DFT results

In4HgSeTe2 (P2/m) was studied in DFT-HSE06, where its conventional cell volume equals 227.0 Å³, its number of atoms in the cell equals 8 and its volume per atom equals 28.37 Å³.
Cu3Zn(OH)6Cl2 (P-3m1) was studied in r2SCAN+rVV10, where its conventional cell volume equals 191.7 Å³ and its number of formula units Z equals 1.
AuCu2In (P4/mmm) was studied in PET-MAD-S 1.6 (machine-learned potential), where its conventional cell volume (Z = 1) equals 61.44 Å³.
Cd6STe5 (P3m1) was studied in DFT-HSE06, where its conventional cell volume (Z = 1) equals 404.5 Å³.
rock-salt RbCl (Fm-3m) was studied in DFT-r2SCAN, where its conventional cell volume (8 atoms) equals 289.0 Å³.
Within BEEF-vdW, Mg2GaSi (C2) is found to have a conventional cell volume (Z = 2) of 156.6 Å³.
Mn3Nb2Ru3 (Cmmm) was studied in DFT-PBEsol, where its conventional cell volume equals 221.4 Å³ and its number of atoms in the cell equals 16.
Within DFT (LDA), CsBaBr3 (Pnma) is found to have a conventional cell volume of 743.3 Å³ and a number of formula units Z of 4.
In2Ti2O7 (C2/m) was studied in r2SCAN+D3(BJ)-ATM, where its conventional cell volume equals 299.4 Å³ and its number of formula units Z equals 2.
Within DFT-r2SCAN, Sc2PtSn (P21/m) is found to have a conventional cell volume (Z = 2) of 166.4 Å³ and a volume per atom of 20.80 Å³.
Within DFT-PBEsol, Cu2Al3 (P-3m1) is found to have a conventional cell volume (5 atoms) of 72.43 Å³ and a volume per atom of 14.49 Å³.
TiTaRe2 (Pmmm) was studied in DFT (LDA), where its conventional cell volume (Z = 1) equals 60.34 Å³.
HfSe2 (Pca21) was studied in WC, where its conventional cell volume (Z = 4) equals 265.4 Å³.
TaAl (Cmcm) was studied in PET-OMAD-S (machine-learned potential), where its conventional cell volume equals 130.2 Å³ and its number of formula units Z equals 4.
Within DFT (LDA), Pb4SeS3 (Pm-3m) is found to have a conventional cell volume of 200.8 Å³ and a number of formula units Z of 1.
Tl7Bi (I4/mmm) was studied in r2SCAN+rVV10, where its conventional cell volume (16 atoms) equals 473.0 Å³.
LaCoAs (I4_1md) was studied in HISS, where its conventional cell volume equals 261.3 Å³ and its number of formula units Z equals 4.
KScS2 (P-3m1) was studied in DFT-r2SCAN, where its conventional cell volume equals 93.28 Å³ and its number of formula units Z equals 1.
Within DFT (LDA), Ti3Te4 (R-3m) is found to have a conventional cell volume (hexagonal axes) of 503.1 Å³ and a number of formula units Z of 3.
WMo6 (R-3) was studied in MACE-MPA-0 (machine-learned potential), where its conventional cell volume (hexagonal axes) equals 330.0 Å³ and its number of atoms in the cell equals 21.
Within MACE-MPA-0+D3(BJ) (machine-learned potential), La2TiBiO6 (R3) is found to have a conventional cell volume (hexagonal axes) of 480.4 Å³, a number of formula units Z of 3 and a volume per atom of 16.01 Å³.
Within DFT-r2SCAN, langasite-type Sr3Ga3TaSi2O14 is found to have a conventional cell volume of 303.4 Å³ and a number of atoms in the cell of 23.
Sr2CdO3 (Immm) was studied in MACE-MPA-0 (machine-learned potential), where its conventional cell volume equals 193.2 Å³ and its number of atoms in the cell equals 12.
Tl2GaAlTe4 (I-42m) was studied in DFT-r2SCAN, where its conventional cell volume (16 atoms) equals 510.4 Å³.